| formula | space group | method | result |
|---|---|---|---|
| Ba3SiO | Pnma | r²SCAN+rVV10 | cell volume V (20 atoms) 607.6 Å³ |
| Ga5P3AsSb | R3m, #160 | GGA-PBEsol | unit cell volume (hexagonal axes) 666.0 Å³; number of formula units Z 3 |
| Hg4S2SeTe | P3m1 | PET-MAD-S 1.6 (machine-learned potential) | unit cell volume 234.2 Å³; number of atoms in the cell 8 |
| SrY2TiO6 (strontium yttrium titanium oxide) | P21, #4 | r²SCANh | unit-cell volume 258.6 Å³; number of formula units Z 2 |
| Au3Ge (gold germanide) | Pm-3m, #221 | r²SCAN | unit cell volume 71.37 Å³; number of atoms in the cell 4 |
| Pb6SeS5 | P-62m | GGA-PBEsol | volume of the unit cell 317.6 Å³; number of formula units Z 1 |
| Sc2Zn3Ge (scandium zinc germanide) | R-3m, #166 | MACE-MPA-0 (machine-learned potential) | cell volume (hexagonal axes) 303.6 Å³; number of formula units Z 3; volume per atom 16.87 Å³ |
| BaB2Se6 | Cmce, #64 | r²SCAN+rVV10 | unit-cell volume (Z = 4) 895.0 Å³; volume per atom 24.86 Å³ |